- Ni2Pt5Zn in Pbam: DFT-r2SCAN cell volume per atom 14.0 Å³/atom
- tetragonal SrPtAl<sub>2</sub>Ge in I4mm: DFT-r2SCAN imaginary part of the dielectric constant due to interband transitions at 0.5 eV 17, imaginary part of the dielectric constant due to interband transitions at 0.75 eV 15, imaginary part of the dielectric constant due to interband transitions at 1 eV 12, imaginary part of the dielectric constant due to interband transitions at 1.25 eV 14, imaginary part of the dielectric constant due to interband transitions at 1.5 eV 14, imaginary part of the dielectric constant due to interband transitions at 2 eV 20